When Pd5AgSn3 [P63/mcm, hexagonal] is calculated with MACE-MPA-0 (machine-learned potential), the unit-cell volume is 319.3 Å³ and the number of formula units Z is 2.
We ran PBE on CdPbSSe [P3m1, trigonal] and found that its unit-cell volume is 259.8 Å³ and its number of atoms in the cell is 8.
When TiOsIrAl [F-43m] is calculated with r2SCAN, the unit-cell volume is 224.5 Å³ and the number of atoms in the cell is 16.
We ran rVV10 on NbSe2Cl2 [P-1] and found that its unit-cell volume is 242.1 Å³, its number of formula units Z is 2 and its volume per atom is 24.21 Å³.
When ReMoO6 [P4/nmm, tetragonal] is calculated with PBE, the unit-cell volume is 220.7 Å³ and the number of formula units Z is 2.
When rhombohedral germanium telluride is calculated with PET-MAD-S 1.6 (machine-learned potential), the unit-cell volume (hexagonal axes, 6 atoms) is 167.1 Å³.
We ran r²SCAN+rVV10 on C26H46O4 [P-1] and found that its unit-cell volume (76 atoms) is 585.2 Å³ and its volume per atom is 7.700 Å³.
We ran r²SCAN+rVV10 on Ca5GeAs2 [Ama2, orthorhombic] and found that its unit-cell volume is 857.0 Å³ and its number of atoms in the cell is 32.
When Ac2BiTe [Pmmn, orthorhombic] is calculated with r2SCAN, the unit-cell volume (Z = 2) is 315.1 Å³.
When In2GaPSb2 [I-4m2, tetragonal] is calculated with PET-OMAD-S (machine-learned potential), the unit-cell volume is 351.9 Å³ and the number of atoms in the cell is 12.
When BaPtO3 [Pm-3m] is calculated with r2SCAN, the unit-cell volume is 67.35 Å³ and the number of formula units Z is 1.
We ran LDA on Ca4SnAs [P4/mmm, tetragonal] and found that its unit-cell volume is 175.2 Å³ and its number of atoms in the cell is 6.
We ran PET-OMat-S (machine-learned potential) on InAl2N3 [P-3m1, trigonal] and found that its unit-cell volume is 59.54 Å³ and its number of atoms in the cell is 6.
When CdHg3Zn4Se8 [P3m1] is calculated with Stillinger-Weber (force field), the unit-cell volume is 403.7 Å³ and the number of formula units Z is 1.
We ran HISS on RbBrCl2 [R-3m] and found that its unit-cell volume (hexagonal axes, 12 atoms) is 374.1 Å³.
When Tl4NiF7 [F-43m, cubic] is calculated with PBE+U, the unit-cell volume (Z = 4) is 1128 Å³.
We ran r²SCAN+rVV10 on Cd2Ga5As5I4 [Imm2, orthorhombic] and found that its unit-cell volume (32 atoms) is 924.8 Å³ and its volume per atom is 28.90 Å³.
We ran r²SCAN+rVV10 on V2FeBeAs2 [P-4m2, tetragonal] and found that its unit-cell volume (6 atoms) is 77.46 Å³.
When YbPo [Fm-3m, cubic] is calculated with TM, the unit-cell volume (Z = 4) is 256.3 Å³.
When Y3Co4B4N3 [I4/mmm] is calculated with r2SCAN, the unit-cell volume (Z = 2) is 301.8 Å³.
When Sc2AsPO8 [I-4m2, tetragonal] is calculated with SevenNet-l3i5+D3(BJ) (machine-learned potential), the unit-cell volume is 268.7 Å³, the number of atoms in the cell is 24 and the volume per atom is 11.20 Å³.
When Pt2Cu5Ni [I4/mmm] is calculated with EAM (force field), the unit-cell volume (Z = 2) is 187.8 Å³.
We ran rev-vdW-DF2 on Pb2La4ICl2 [P-3m1, trigonal] and found that its unit-cell volume (Z = 1) is 302.7 Å³.
When Pb2Al3I13 [R32, rhombohedral] is calculated with PBE, the unit-cell volume (hexagonal axes) is 4568 Å³ and the number of atoms in the cell is 54.
When Co2ZrSi2 [I4/mmm] is calculated with PBE, the unit-cell volume is 135.6 Å³ and the number of atoms in the cell is 10.
We ran PET-MAD-S 1.6 (machine-learned potential) on K3ScF2Cl4 [I4/mmm, tetragonal] and found that its unit-cell volume is 716.9 Å³ and its number of formula units Z is 2.
When ScTi2O5 [Cmcm, orthorhombic] is calculated with r2SCAN, the unit-cell volume is 385.9 Å³ and the number of atoms in the cell is 32.
We ran PBE on K3NbSe4 [I-43m, cubic] and found that its unit-cell volume is 539.7 Å³ and its number of atoms in the cell is 16.
We ran r²SCANh on Ba2SrAs2 [P21/c, monoclinic] and found that its unit-cell volume (20 atoms) is 828.8 Å³ and its volume per atom is 41.44 Å³.
When chalcostibite copper antimony disulfide [Pnma, orthorhombic] is calculated with r2SCAN, the unit-cell volume (16 atoms) is 335.8 Å³ and the volume per atom is 20.99 Å³.
We ran PBEsol on Ga3PAs2 [Imm2, orthorhombic] and found that its unit-cell volume (Z = 2) is 261.1 Å³.
When CsScO2 [Fd-3m, cubic] is calculated with r2SCAN, the unit-cell volume (Z = 8) is 736.6 Å³.